Calculated properties

With r2SCAN, we obtain for the Ti-Mo compound Ti$_7$Mo (P4/mmm) a unit cell volume of 136.3 Å³ and a number of formula units Z of 1.
With AM05, we obtain for the Ag-Al compound Ag$_2$Al$_7$ (P$\bar{3}$1m) a unit cell volume of 145.8 Å³ and a number of formula units Z of 1.
With TPSSh, we obtain for In$_4$NP$_2$As (Pm) a unit cell volume of 188.5 Å³ and a number of formula units Z of 1.
Calculations on potassium silver arsenide (K$_3$Ag$_3$As$_2$) (R$\bar{3}$m) with r2SCAN yield a unit cell volume (hexagonal axes) of 663.4 Å³ and a number of atoms in the cell of 24.
Calculations on Ta2WCN2 (Pm, monoclinic) with r2SCAN yield a unit cell volume of 68.15 Å³, a number of formula units Z of 1 and a volume per atom of 11.36 Å³.
Calculations on the Mn-Pb-Al compound Mn$_2$PbAl (P4/mmm) with PBEsol yield a unit cell volume (Z = 1) of 65.49 Å³.
With MACE-MPA-0 (machine-learned potential), we obtain for CdMg2O3 (P3m1) a unit cell volume (Z = 1) of 82.35 Å³ and a volume per atom of 13.72 Å³.
With r2SCAN+rVV10, we obtain for the La-Bi compound LaBi$_2$ (Cmcm) a unit cell volume of 382.2 Å³ and a number of formula units Z of 4.
Calculations on lithium strontium antimonide (Li$_4$SrSb$_2$) (R$\bar{3}$m) with HSE06 yield a unit cell volume (hexagonal axes) of 483.3 Å³, a number of formula units Z of 3 and a volume per atom of 23.01 Å³.
Calculations on Cd$_3$SeS$_2$ (Imm2) with PBEsol yield a unit cell volume of 309.4 Å³, a number of atoms in the cell of 12 and a volume per atom of 25.78 Å³.
Calculations on hafnium tantalum oxide (HfTaO$_4$) (P$\bar{4}$m2) with MACE-MPA-0 (machine-learned potential) yield a unit cell volume of 65.66 Å³ and a number of atoms in the cell of 6.
With r2SCAN, we obtain for the Fe-Al compound FeAl (Imma) a unit cell volume of 101.8 Å³ and a number of formula units Z of 4.
Calculations on magnesium silicide (MgSi$_2$) (R$\bar{3}$m) with HSE06 yield a unit cell volume (hexagonal axes, Z = 3) of 172.4 Å³.
Calculations on zirconium aluminum nitride (Zr$_3$Al$_2$N) (P4$_1$32) with r2SCAN yield a unit cell volume (Z = 4) of 402.7 Å³ and a volume per atom of 16.78 Å³.
Calculations on lithium manganese niobium oxide (Li$_5$Mn$_2$NbO$_8$) (I4/m) with r2SCAN yield a unit cell volume (Z = 2) of 286.7 Å³.
Calculations on cesium lutetium bismuth selenide (CsLu$_2$BiSe$_6$) (Cm) with HSE06+D3 yield a unit cell volume of 572.2 Å³, a number of atoms in the cell of 20 and a volume per atom of 28.61 Å³.